[r2SCAN] V12AlSn2Sb in Pmmm, Mössbauer hyperfine parameters of 121Sb: isomer shift (IS) at the Sb site relative to InSb = 3.41 mm/s, Sb Mössbauer quadrupole coupling constant e²qQ = -1.05 mm/s, EFG V_zz (Sb) = 2.39 ×10²¹ V/m², η of the EFG at Sb = 0.28